First-principles data

At the r2SCAN level, ZnCd3Se4 (I-42m) shows a unit cell volume of 434.7 Å³, a number of atoms in the cell of 16 and a volume per atom of 27.17 Å³.
At the SCAN level, MgCu2-type Pt2Tm shows a unit cell volume of 424.1 Å³, a number of formula units Z of 8 and a volume per atom of 17.67 Å³.
At the r2SCAN level, TaO(PO4) (Pnma) shows a unit cell volume of 355.9 Å³ and a number of atoms in the cell of 28.
At the HSE06 level, GaBiTeO6 (P312) shows a unit cell volume (Z = 1) of 115.4 Å³.
At the r²SCAN+rVV10 level, VK2SbSe2S3 (P21/m) shows a unit cell volume (54 atoms) of 1546 Å³ and a volume per atom of 28.63 Å³.
At the LDA level, MgSr2Se3 (P-3m1) shows a unit cell volume of 152.8 Å³ and a number of atoms in the cell of 6.
At the PBEsol level, MgPdF6 (R-3) shows a unit cell volume (hexagonal axes) of 294.0 Å³ and a number of atoms in the cell of 24.
According to BLYP, alpha-TeO2 (P41212) has a unit cell volume (Z = 4) of 207.4 Å³.